Calculated properties

## orthorhombic BiC4N4RbS4 [P21212]
r²SCAN shifted to the HSE06 gap+SOC results
photon energy at which the direct absorption coefficient reaches 1 μm⁻¹: 2.90 eV
calculated absorption threshold measured from the band-gap energy: 0.05 eV
photon energy at which the direct absorption coefficient reaches 10 μm⁻¹: 3.08 eV
linear absorption coefficient (direct transitions, 589 nm): 0.00 per μm
limiting efficiency of a 0.5-micrometre-thick solar cell based on the direct absorption spectrum: 5.5 %

## monoclinic Ca2MnO6Sb [P21/m], neutral O monovacancy (VO), site 2e at 0.92 0.25 0.97, O-rich
r²SCAN+U results
change in net magnetic moment: 2 μB

## Sb2Te2Se on PtTeS
r²SCAN+rVV10 with HSE06 band edges results
remark: unreliable, as it has next to no gap; this method failed a lab check: barrier for holes
valence-band offset (PtTeS minus Sb2Te2Se): -0.857 eV

## I4/mcm Zr2Si(101)/F-43m GaP(110) contact
r²SCAN+rVV10 with HSE06 band edges results
remark: this method failed a lab check: a barrier's change between two metals on one substrate
Schottky barrier Φn: 1.08 eV
Schottky barrier Φp: 1.13 eV

## tetragonal Ga3La5 [P4/ncc]
DFT-r2SCAN results
lanthanum 5d occupation number per atom: 2.1
normalized first moment of the occupied La 5d projected density of states about EF: -1.32 eV
lanthanum 4f occupation number per atom: 0.1
normalized first moment of the occupied La 4f projected density of states about EF: -0.81 eV
gallium 4s occupation number per atom: 1.2
normalized first moment of the occupied Ga 4s projected density of states about EF: -5.77 eV

## trigonal Br6CrSnTl [P312]
r²SCAN+U+rVV10 results
average QTAIM atomic volume of Tl: 32.8 Å3
average QTAIM atomic volume of Cr: 10.3 Å3
average QTAIM atomic volume of Sn: 23.9 Å3
average QTAIM atomic volume of Br: 37.7 Å3

## tetragonal AuNb4Ta5 [P4/mmm]
DFT-r2SCAN results
ρλ product along the least favorable axis: 13.7 ×10⁻¹⁶ Ω m²

## La2Pt4In3Si [P-4m2]
DFT-r2SCAN results
ρ_calc: 10.9 g/cm³

## MnRuP [P-62m]
DFT-r2SCAN results
abs(CQ) for Ru: 13.6 MHz
highest-frequency Ru NQR line: 3.70 MHz

## Ba8PtAu3 [C222]
DFT-r2SCAN results
D(EF): 0.73 per eV per atom

## monoclinic F9MnTi2 [C2/m]
DFT-HSE06 results
calculated VBM–CBM gap: 0.00 eV

## cubic Ir4Mg3Ta [Im-3m]
DFT-r2SCAN results
G-modulus: 106 GPa
elastic modulus: 271 GPa